barium indium oxide (Ba2In2O5) (Pmm2) by r2SCAN meta-GGA (remark: signs depend on the cell's orientation) => electronic part of the linear electro-optic coefficient r23 0.57 pm/V, electronic part of the linear electro-optic coefficient r42 0.64 pm/V, electronic part of the linear electro-optic coefficient r33 -0.02 pm/V, electronic part of the linear electro-optic coefficient r13 1.01 pm/V, electronic part of the linear electro-optic coefficient r51 1.11 pm/V
InNbTeO5(TeO3) (Pca21) by r2SCAN meta-GGA (remark: signs depend on the cell's orientation) => electronic part of the linear electro-optic coefficient r33 -0.74 pm/V, electronic part of the linear electro-optic coefficient r42 -0.56 pm/V, electronic part of the linear electro-optic coefficient r23 -0.61 pm/V, electronic part of the linear electro-optic coefficient r51 -0.46 pm/V, electronic part of the linear electro-optic coefficient r13 -0.45 pm/V
Al3Li4Ge3O12I (P-43n) by r2SCAN meta-GGA (remark: signs depend on the cell's orientation) => electronic part of the linear electro-optic coefficient r41 -0.44 pm/V
zinc beryllium telluride (ZnBeTe2) (Pmn21) by r²SCAN and r²SCAN+rVV10 (remark: signs depend on the cell's orientation) => electronic part of the linear electro-optic coefficient r23 -1.86 pm/V, electronic part of the linear electro-optic coefficient r42 -1.90 pm/V, electronic part of the linear electro-optic coefficient r51 1.79 pm/V, electronic part of the linear electro-optic coefficient r13 1.80 pm/V, electronic part of the linear electro-optic coefficient r33 0.04 pm/V
MgTa2O6 (Pmn21) by r2SCAN meta-GGA (remark: signs depend on the cell's orientation) => electronic part of the linear electro-optic coefficient r33 -1.95 pm/V, electronic part of the linear electro-optic coefficient r42 -0.13 pm/V, electronic part of the linear electro-optic coefficient r23 -0.12 pm/V, electronic part of the linear electro-optic coefficient r51 0.22 pm/V, electronic part of the linear electro-optic coefficient r13 0.21 pm/V
silver copper scandium oxide (AgCuSc2O4) (P-6m2) by r2SCAN meta-GGA (remark: signs depend on the cell's orientation) => electronic part of the linear electro-optic coefficient r22 0.09 pm/V
zinc sulfide (ZnS) (P3m1) by r2SCAN meta-GGA (remark: signs depend on the cell's orientation) => electronic part of the linear electro-optic coefficient r33 1.55 pm/V, electronic part of the linear electro-optic coefficient r13 -0.72 pm/V, electronic part of the linear electro-optic coefficient r51 -0.72 pm/V, electronic part of the linear electro-optic coefficient r22 0.00 pm/V
GaAgSiS4 (I-4) by r2SCAN meta-GGA (remark: signs depend on the cell's orientation) => electronic part of the linear electro-optic coefficient r41 1.79 pm/V, electronic part of the linear electro-optic coefficient r63 1.76 pm/V, electronic part of the linear electro-optic coefficient r13 -1.90 pm/V, electronic part of the linear electro-optic coefficient r51 -1.93 pm/V
GaP3O9 (Cc) by r2SCAN meta-GGA (remark: signs depend on the cell's orientation) => electronic part of the linear electro-optic coefficient r23 0.34 pm/V, electronic part of the linear electro-optic coefficient r42 0.34 pm/V, electronic part of the linear electro-optic coefficient r21 0.06 pm/V, electronic part of the linear electro-optic coefficient r11 0.12 pm/V, electronic part of the linear electro-optic coefficient r33 -0.21 pm/V, electronic part of the linear electro-optic coefficient r51 -0.07 pm/V